When RuMoZr (I4mm) is calculated with HSE12s, the average DOS within approximately ±0.2 eV of the Fermi level is 0.531 states/eV per atom and the average electron speed at the Fermi level is 4.557 10⁵ m/s.
When V3CN2 (Amm2) is calculated with DFT-LDA, the average DOS within approximately ±0.2 eV of the Fermi level is 0.287 states/eV per atom.
When AgRuO3 (Pmmm) is calculated with r2SCAN+rVV10, the average DOS within approximately ±0.2 eV of the Fermi level is 0.497 states/eV per atom.
We ran HISS+SOC on eta-AuSn4 (Ccce) and found that its average DOS within approximately ±0.2 eV of the Fermi level is 0.366 states/eV per atom.
When PtMo (Pmma) (+1% uniaxial strain parallel to [001]) is calculated with LDA (VWN), the average DOS within approximately ±0.2 eV of the Fermi level is 0.739 states/eV per atom and the average electron speed at the Fermi level is 3.709 10⁵ m/s.
When V6O (P-31m) is calculated with vdW-DF-cx, the average DOS within approximately ±0.2 eV of the Fermi level is 1.419 states/eV per atom.
When PtRu4Hf (F-43m) is calculated with r²SCAN, the average DOS within approximately ±0.2 eV of the Fermi level is 1.501 states/eV per atom.
When AlNi5 (Cmmm) (-4.5% [001] uniaxial strain, lateral dimensions fixed) is calculated with GGA-PBEsol, the average DOS within approximately ±0.2 eV of the Fermi level is 1.093 states/eV per atom, the DOS spin polarization near EF is -38.48 %, the largest on-site spin moment is 0.277 μ_B, the energy difference ΔE with respect to the unstrained lattice is 20.19 meV atom⁻¹ and the stress along the uniaxial loading direction (positive for tension) is -14.02 GPa.
We ran r2SCAN+D3(BJ) on Ge7C (Amm2) and found that its average DOS within approximately ±0.2 eV of the Fermi level is 0.095 states/eV per atom.
When BiIrSr2O6 (P-1) is calculated with DFT-LDA (remark: not the ground state), the average DOS within approximately ±0.2 eV of the Fermi level is 0.637 states/eV per atom, the DOS spin polarization near EF is -11.50 % and the largest on-site spin moment is 0.359 μ_B.
When the Al2CuNi3Hf2(11-20) surface (P3m1) (t_film = 4.1 Å) is calculated with GGA-PBEsol, the average DOS within approximately ±0.2 eV of the Fermi level is 0.811 states/eV per atom.
When the (100) surface of AlSnS2 (I4/mcm) (11.7 Å film) is calculated with r²SCAN (remark: doubtful), the average DOS within approximately ±0.2 eV of the Fermi level is 0.210 states/eV per atom.
We ran GGA-PBEsol on Ba6MgAg (I4/mmm) and found that its average DOS within approximately ±0.2 eV of the Fermi level is 1.312 states/eV per atom, its Voigt–Reuss–Hill shear modulus is 8.53 GPa, its E_VRH is 20.87 GPa, its elastic tensor component C11 is 22.88 GPa, its elastic tensor component C12 is 9.01 GPa and its elastic tensor component C13 is 7.50 GPa.
When A15 Fe is calculated with DFT-LDA, the average DOS within approximately ±0.2 eV of the Fermi level is 1.755 states/eV per atom, the DOS spin polarization near EF is 41.91 % and the largest on-site spin moment is 1.891 μ_B. As measured, Fe (γ (fcc), Fm-3m) has an ordered moment of 0.7 μB (for Fe, approximate, metastable γ-Fe at low temperature).
When In2GeS4 (I-4m2) is calculated with r2SCAN+rVV10, the average DOS within approximately ±0.2 eV of the Fermi level is 0.123 states/eV per atom.
When Ge5Si2C (Cmm2) (at a pressure of 16 GPa) is calculated with GFN1-xTB (tight binding), the average DOS within approximately ±0.2 eV of the Fermi level is 0.093 states/eV per atom.
We ran MS0 on an atomically thin sheet of Sb3Se4 (R-3m) (2-layer-thick film) and found that its average DOS within approximately ±0.2 eV of the Fermi level is 0.380 states/eV per atom.
When Pt2AgAuGa4 (Pm) (+2% biaxial strain in the (010) plane) is calculated with vdW-DF3-opt2, the average DOS within approximately ±0.2 eV of the Fermi level is 0.253 states/eV per atom.
When monoclinic TiNi is calculated with DFT-LDA, the average DOS within approximately ±0.2 eV of the Fermi level is 0.759 states/eV per atom and the average electron speed at the Fermi level is 1.966 10⁵ m/s.
When CdBaNaAs (P4/nmm) is calculated with GGA-PBEsol, the average DOS within approximately ±0.2 eV of the Fermi level is 0.439 states/eV per atom, the elastic tensor component C11 is 37.89 GPa, the elastic tensor component C12 is 24.35 GPa, the elastic tensor component C13 is 19.66 GPa, the elastic tensor component C33 is 34.63 GPa and the elastic tensor component C44 is 10.48 GPa.
We ran HSE on GaTiPt (P6_3/mmc) and found that its average DOS within approximately ±0.2 eV of the Fermi level is 0.688 states/eV per atom.
We ran GGA-PBEsol on CoRu2 (P-6m2) and found that its average DOS within approximately ±0.2 eV of the Fermi level is 0.990 states/eV per atom, its DOS spin polarization near EF is -4.97 % and its largest on-site spin moment is 1.048 μ_B.
When AuAgTi (I4mm) is calculated with MN15-L, the average DOS within approximately ±0.2 eV of the Fermi level is 0.466 states/eV per atom, the average electron speed at the Fermi level is 3.689 10⁵ m/s, the DOS spin polarization near EF is 35.84 % and the largest on-site spin moment is 0.574 μ_B.
When the IrB(11-20) surface (P-6m2) (t_film = 7.5 Å) is calculated with r²SCAN, the average DOS within approximately ±0.2 eV of the Fermi level is 0.440 states/eV per atom.
When Pt4RhFe (Amm2) (in the unit cell of FeRhNi4) is calculated with mBEEF, the average DOS within approximately ±0.2 eV of the Fermi level is 0.887 states/eV per atom, the DOS spin polarization near EF is 27.19 % and the largest on-site spin moment is 3.017 μ_B.
We ran GGA-PBEsol on AlCuNi2 (P4/mmm) and found that its average DOS within approximately ±0.2 eV of the Fermi level is 0.270 states/eV per atom, its average electron speed at the Fermi level is 4.286 10⁵ m/s, its Voigt–Reuss–Hill shear modulus is 91.48 GPa, its E_VRH is 236.3 GPa, its elastic tensor component C11 is 277.9 GPa and its elastic tensor component C12 is 125.4 GPa.
We ran r²SCAN on IrLuSi3 (I4mm) and found that its average DOS within approximately ±0.2 eV of the Fermi level is 0.236 states/eV per atom.
When ScBi2Te4 (R-3m) is calculated with rVV10, the average DOS within approximately ±0.2 eV of the Fermi level is 0.698 states/eV per atom, the elastic tensor component C11 is 56.11 GPa, the elastic tensor component C12 is 17.43 GPa, the elastic tensor component C13 is 28.53 GPa, the elastic tensor component C33 is 54.60 GPa and the elastic tensor component C44 is 3.80 GPa.
When NpS (Fm-3m) is calculated with DFT-LDA, the average DOS within approximately ±0.2 eV of the Fermi level is 3.098 states/eV per atom, the average electron speed at the Fermi level is 1.071 10⁵ m/s, the DOS spin polarization near EF is 79.58 %, the Voigt–Reuss–Hill shear modulus is 56.79 GPa, the E_VRH is 147.0 GPa and the elastic tensor component C11 is 336.0 GPa.
We ran HSE on the (110) surface of Ru2Pt2NiAl5 (P4/mmm) (4.3 Å film) (remark: doubtful) and found that its average DOS within approximately ±0.2 eV of the Fermi level is 0.430 states/eV per atom.
When the (110) surface of Cu3SbTe4 (Pmn21) (11.1 Å film) is calculated with HSE, the average DOS within approximately ±0.2 eV of the Fermi level is 0.434 states/eV per atom.
We ran PBEsol+SOC on Zn3Ni4Fe (P4/mmm) (+2% isotropic strain within the (001) plane) and found that its average DOS within approximately ±0.2 eV of the Fermi level is 0.546 states/eV per atom, its largest on-site spin moment is 2.652 μ_B and its maximum magnitude of the site-projected orbital moment is 0.063 μ_B.